Task: estimate the r2SCAN with HSE06's shift result for amorphous ZnO–In2O3–Ga2O3–Al2O3 (61.1 mol% ZnO, 20.8 mol% In2O3, 10.4 mol% Ga2O3, 7.6 mol% Al2O3) (remark: a learned potential made the glass).
Answer: RI at 633 nm 2.000